Simulation summary

trigonal TiSe2(0001)/cubic PbSe(100); r2SCAN+rVV10; minimum interfacial distance 3.42 angstrom; interfacial dipole 0.881 eV
CrMnSi4 in Cmmm; r2SCAN; theoretical density 5.24 g/cc; signed distance to the hull of all other phases (positive above) 52 meV/atom; cohesive energy (E_coh) 4.43 eV per atom; electronic DOS g(E_F) 0.08 per eV per atom
K3PaGe2Se6 in No. 12; r2SCAN+rVV10; calculated electronic band gap 1.35 eV
Rb3KCu2Sb2 in No. 6; r2SCAN+rVV10; hole effective mass at 9° from [101] 2.6 m_e; hole mass along the b-axis 2.9 m_e; hole effective mass at 14° from [10−1] 4.4 m_e
ZrNiRu2B in P4/mmm; r2SCAN with spin–orbit coupling; Zr orbital moment for magnetization along the a axis -0.002 μB
La8Bi3SbTe4 in No. 166; r2SCAN+rVV10; volume 34.9 Å³ per atom
MgGe2Se3 in No. 71, conduction electrons; HSE06 with spin–orbit coupling; maximum power factor divided by relaxation time at room temperature 32 ×10¹⁰ W/(m K² s); maximum power factor divided by relaxation time at 600 K 93 ×10¹⁰ W/(m K² s); maximum power factor divided by relaxation time at 900 K 160 ×10¹⁰ W/(m K² s)
La6Ir2Pt in No. 162; r2SCAN; reflection dip wavelength λ_dip 480 nm; dip reflectance 31 %
spinel magnesium scandium selenide(110) surface in No. 227, top layer half a plane of Se, then half a plane of Sc, half a plane of Se and MgScSe2, from the bulk band edges; HSE06; surface EA 4.41 eV
SrAl4O7 in C2/c, Al vacancy, site 8f at 0.12 0.44 0.77; HSE06 (remark: further charges may be stable); E(2+/1+) - E_VBM 0.34 eV; E_CBM - E(2+/1+) 5.21 eV; E(1+/0) - E_VBM 0.49 eV; E_CBM - E(1+/0) 5.06 eV; E(0/2-) - E_VBM 1.62 eV; E_CBM - E(0/2-) 3.93 eV
amorphous SiBC:H (30 at.% Si, 6 at.% B, 50 at.% C and 14 at.% H, 2.181 g/cc); r2SCAN+rVV10 (remark: a learned potential made the glass; this method failed its lab check; its conductivities tend to be low); 100 K thermal conductivity by the Allen-Feldman (AF) method 0.381 W/mK; 150 K thermal conductivity by the Allen-Feldman (AF) method 0.593 W/mK; 200 K thermal conductivity by the Allen-Feldman (AF) method 0.747 W/mK; 250 K thermal conductivity by the Allen-Feldman (AF) method 0.855 W/mK; 400 K thermal conductivity by the Allen-Feldman (AF) method 1.03 W/mK; 500 K thermal conductivity by the Allen-Feldman (AF) method 1.08 W/mK
BaBi2O6 in P-31m; r2SCAN; square root of the per-axis mean-square displacement (MSD) of Ba at 298 K 0.106 angstrom; square root of the per-axis mean-square displacement (MSD) of Bi at 298 K 0.084 angstrom; square root of the per-axis mean-square displacement (MSD) of O at 298 K 0.111 angstrom
La2WO6 in Pmn21, W on La's site, site 4b at 0.16 0.01 0.51; r2SCAN with HSE06 band edges (remark: further charges may be stable); E(3+/2+) - E_VBM 3.16 eV; E(2+/1+) - E_VBM 3.63 eV
MgRhZn in No. 38; r2SCAN; volume 14.6 Å³ per atom
YSc2N3 in No. 164, interstitial Sc; DD-RSH-CAM (remark: further charges may be stable); E(3+/2+) - E_VBM 0.92 eV; E_CBM - E(3+/2+) 0.00 eV; E(2+/1+) - E_VBM 0.92 eV; E_CBM - E(2+/1+) 0.00 eV; E(1+/0) - E_VBM 0.92 eV; E_CBM - E(1+/0) 0.00 eV
Cd4ZnS4Se in No. 160; Stillinger-Weber (force field); volume 24.4 Å³ per atom